First-principles data

Calculations on As1 In3 P1 Sb1 (C2) with SevenNet-0 (machine-learned potential) yield a cell volume V (12 atoms) of 367.1 Å³ and a volume per atom of 30.59 Å³.
With PET-OMAD-S+D3(BJ) (machine-learned potential), we obtain for Al4 Ga1 In1 S1 Se5 (Cm) a unit cell volume (Z = 2) of 560.9 Å³.
Calculations on Cu2STe (R3m) with r2SCAN yield a unit cell volume (hexagonal axes) of 495.0 Å³ and a number of formula units Z of 6.
With r2SCAN, we obtain for C15 ThIr₂ a volume of the conventional unit cell (Z = 8) of 452.2 Å³.
With r2SCAN, we obtain for In1 O6 Sc3 (Pc) a volume of the unit cell (Z = 2) of 233.0 Å³ and a volume per atom of 11.65 Å³.
Calculations on Pt1 Sn1 Te1 (Pca2₁) with r2SCAN yield a unit-cell volume (Z = 4) of 280.4 Å³ and a volume per atom of 23.37 Å³.
Calculations on Cd1 Hg4 Se4 Te1 (I-4m2) with HSE06 yield a conventional cell volume of 610.2 Å³ and a number of atoms in the cell of 20.
With r2SCAN, we obtain for Al4 Ni15 Rh1 (P4/mmm) a unit-cell volume (Z = 1) of 221.6 Å³ and a volume per atom of 11.08 Å³.
With HSE06, we obtain for Au5 Ca1 Si2 (Immm) a volume of the conventional unit cell of 305.5 Å³ and a number of atoms in the cell of 16.
With PBEsol, we obtain for N2 Ta1 Ti1 (P6₃/mmc) a cell volume (Z = 2) of 79.04 Å³.
Calculations on Ac2 Al4 Au3 Sn1 (P-4m2) with r2SCAN yield a volume of the conventional unit cell of 224.2 Å³ and a number of formula units Z of 1.
With rVV10, we obtain for Br1 Cl2 Nb1 O1 (C2/m) a cell volume of 478.7 Å³ and a number of formula units Z of 4.